DFT results

[r2SCAN+D3(BJ)+SOC] ScBaB2O6 (R-3), neutral Sc antisite on the Ba site, 40-atom host supercell, chemical potentials taken from the elemental phases: formation energy = -0.05 eV
[r2SCAN with HSE06 band edges] calcium magnesium nitride (CaMg2N2) (P-3m1), N vacancy defect: transition level above valence band (+3/+2) = 0.09 eV, transition level below conduction band (+3/+2) = 3.17 eV, transition level above valence band (+2/+1) = 0.90 eV, transition level below conduction band (+2/+1) = 2.35 eV, transition level above valence band (+1/0) = 3.20 eV, transition level below conduction band (+1/0) = 0.05 eV
[r²SCAN] Ga3Ca (P63/mmc): resistivity times mean free path along worst axis = 15.0 ×10⁻¹⁶ Ω m²
[PET-OMat-S (machine-learned potential)] Tl3Pt2 (P-3m1): elastic constant C44 = 22.97 GPa, Poisson's ratio (Hill average) = 0.392, longitudinal speed of sound in a polycrystal = 2.652 km/s, transverse speed of sound in a polycrystal = 1.116 km/s, elastic Debye temperature = 132.2 K
[r²SCAN] ordered HfGe0.5Si0.5 (Amm2): interband ε2 (0.5 eV) = 63, interband ε2 (0.75 eV) = 50, interband ε2 (1 eV) = 37, interband ε2 (1.25 eV) = 29, interband ε2 (1.5 eV) = 22, interband ε2 (2 eV) = 18
[r2SCAN+rVV10] HfCaLi2Cl8 (P-1): hole mass (at 10° from [110]) = 2.9 m_e, hole mass (at 15° from [1−10]) = 6.3 m_e, hole mass (at 11° from the normal to the ab plane) = 13 m_e
[r²SCAN] La5Ga2Ge (I4/mcm): magnetisation = 0.019 T, spin polarisation at Fermi level = -13 %
[r2SCAN+rVV10] C12H12ClNO2S3 (P-1): electron density of states mass = 4.4 m_e, effective density of conduction states at 300 K = 2.4e+20 per cm³, distance to the next conduction band = 0.08 eV, hole mass = 4.4 m_e, hole density of states mass = 3.8 m_e, effective density of valence states at 300 K = 1.9e+20 per cm³
[r²SCAN] Bi2Ag4O5 (Pnna): strongest infrared line = 204 cm-1, strongest infrared line's intensity = 1062 km/mol, total infrared intensity = 6039 km/mol, highest polar longitudinal frequency = 594 cm-1
[r2SCAN+rVV10] PuKCsCl6 (P-31c): sizes of spin moments (with spin-orbit coupling, Pu) = 3.67 μB, net spin moment (with spin-orbit coupling) = 3.86 μB per formula unit
[r²SCAN] ordered K0.25Li0.75BO2 (R-3), 300 K: frequency below which heat is carried in 100 nm grains (50%) = 60 cm-1, frequency below which heat is carried in 100 nm grains (90%) = 149 cm-1
[PBEsol+DMFT] AlNi5 (Cmmm): largest lasting moment of a d shell in the paramagnet = 0.189 μB, largest instantaneous moment of a d shell = 1.020 μB, mass enhancement of the quasiparticles = 1.828
[SevenNet-0 (machine-learned potential)] Zn2SnO4 (I-42d): formation energy = -1.45 eV/atom
[LDA] La2InGe (Fm-3m): formation energy = -0.55 eV/atom
[r2SCAN+rVV10] NaAgPuCl6 (P-31c): effective density of valence states at 300 K = 3.1e+20 per cm³, distance to the next valence band of its spin = 0.00 eV, distance to the valence top of the other spin = 0.09 eV
[r2SCAN+rVV10] Al(HPO4)(H2PO4)·H2O (P21/c): gap slope with pressure = 105 meV/GPa, calculated gap slope with log volume = -5.24 eV, calculated least direct gap slope with log volume = -5.00 eV, hydrostatic bulk modulus = 50.1 GPa